trigonal CsNaMoCl6 (cesium sodium molybdenum chloride) (P312, no. 149)
functional: DFT (r2SCAN)
remark: another spin order may be lower
magnetic moment: 2.00 μB/formula unit

V4AlC3 MAX phase
functional: DFT (r2SCAN)
magnetic moment: 0.00 μB/formula unit

monoclinic Ag-Co-Sn compound Ag2CoSn (Pm, no. 6)
functional: DFT (PBE)
remark: another spin order may be lower
magnetic moment: 1.55 μB/formula unit

monoclinic BaCu10P4 (barium copper phosphide) (C2/m, no. 12)
functional: DFT (PBEsol)
magnetic moment: 0.00 μB/formula unit

orthorhombic Co-Pt-Ni compound CoPt2Ni (Pmmm, no. 47)
functional: DFT (PBEsol)
magnetic moment: 3.20 μB/formula unit

rhombohedral Ni16Sn15PO48 (R3, no. 146)
functional: r2SCAN+U
remark: the magnetic order is undecided
magnetic moment: 0.04 μB/formula unit

trigonal CaAlSi3 (calcium aluminum silicide) (P3m1, no. 156)
functional: DFT (r2SCAN)
magnetic moment: 0.00 μB/formula unit

tetragonal Ca3YO4 (calcium yttrium oxide) (I4/mmm, no. 139)
functional: DFT (PBEsol)
magnetic moment: 0.00 μB/formula unit

orthorhombic MgNi4Zn5Ge2 (magnesium nickel zinc germanide) (Imma, no. 74)
functional: r2SCAN+rVV10
magnetic moment: 0.00 μB/formula unit

Sr3Ag2O5 (I-4m2)
functional: hybrid DFT (HSE06)
magnetic moment: 0.00 μB/formula unit

monoclinic Tb-Ni-Sn compound TbNi2Sn2 (P21/m, no. 11)
functional: DFT (PBE)
remark: 4f moments left out
magnetic moment: 0.00 μB/formula unit

Sr2BN2H (Cmcm)
functional: r2SCANh
magnetic moment: 0.00 μB/formula unit